| Compound | Space group | Theory | Result |
|---|---|---|---|
| rhombohedral Tl2NaF7 | R-3m | r²SCAN | volume of the unit cell (hexagonal axes) 412.5 Å³; number of formula units Z 3 |
| orthorhombic bismuth thiophosphate | Ibca | PBE+D3 | volume of the unit cell (Z = 16) 2215 Å³ |
| AlPTe3Se | P1 | r²SCANh | volume of the unit cell 194.1 Å³; number of atoms in the cell 6 |
| tetragonal SnZnMo4B4 | I-42m | r²SCAN | volume of the unit cell 501.6 Å³; number of formula units Z 4 |
| monoclinic TlPtH4 | C2/c | r²SCAN | volume of the unit cell 338.2 Å³; number of formula units Z 4 |
| MgCu2SiS2Te2 | Fmm2 | MACE-MPA-0 (machine-learned potential) | volume of the unit cell (Z = 4) 748.8 Å³ |
| tetragonal Sn5Ge3O8 | I4mm | PBEsol | volume of the unit cell 507.2 Å³; number of formula units Z 2 |
| tetragonal tantalum phosphide | I4_1md | LDA | volume of the unit cell 121.5 Å³; number of formula units Z 4 |
| hexagonal Ta2BaNaO6 | P6_3/mmc | r²SCAN | volume of the unit cell 542.4 Å³; number of atoms in the cell 40 |
| orthorhombic NbYN2O | Pmc2_1 | r²SCAN | volume of the unit cell (Z = 2) 130.4 Å³ |
| trigonal PrNaGeTeS2 | P3m1 | r²SCAN+rVV10 | volume of the unit cell (Z = 1) 157.0 Å³ |
| orthorhombic Sr8K2Si3S5 | Fmm2 | PBE | volume of the unit cell 2191 Å³; number of atoms in the cell 72 |
| LaScO3 | P63/mmc | MACE-MPA-0 (machine-learned potential) | volume of the unit cell 152.4 Å³; number of formula units Z 2 |
| cubic TaKS3 | Pm-3m | LAK | volume of the unit cell 115.8 Å³; number of atoms in the cell 5 |
| rhombohedral InScCs2Br6 | R-3 | r²SCAN+rVV10 | volume of the unit cell (hexagonal axes, Z = 3) 1104 Å³; volume per atom 36.79 Å³ |
| CoCuInBi | Pmn21 | PBEsol | volume of the unit cell 139.0 Å³; number of atoms in the cell 8 |
| tetragonal SnCd8Ag2La | I4_1/amd | r²SCAN | volume of the unit cell (Z = 4) 1067 Å³; volume per atom 22.22 Å³ |
| rhombohedral PbCrS2 | R-3m | MACE-MPA-0 (machine-learned potential) | volume of the unit cell (hexagonal axes, 12 atoms) 272.9 Å³ |
| Cs2Li2NiPdSe4 | Pmm2 | r²SCAN | volume of the unit cell 298.4 Å³; number of atoms in the cell 10 |
| Be3LaYAs4 | P-6m2 | WC | volume of the unit cell (Z = 1) 201.0 Å³; volume per atom 22.34 Å³ |
| orthorhombic Pb2MgS3 | Immm | HSE06 | volume of the unit cell (12 atoms) 284.2 Å³; volume per atom 23.68 Å³ |
| tetragonal ZnCd4Se5 | I-4 | HSE06 | volume of the unit cell 554.2 Å³; number of formula units Z 2 |
| Fe3Ni2 | P4/mmm | r²SCAN | volume of the unit cell (10 atoms) 113.2 Å³ |
| triclinic Ru3TiO6 | P1 | r²SCAN+U | volume of the unit cell (Z = 2) 208.6 Å³; volume per atom 10.43 Å³ |